BiMnSe3 [P2_1/m, #11] by r2SCAN+rVV10 → mean phonon frequency (Bi) 71 cm-1, mean phonon frequency (Mn) 167 cm-1, mean phonon frequency (Se) 119 cm-1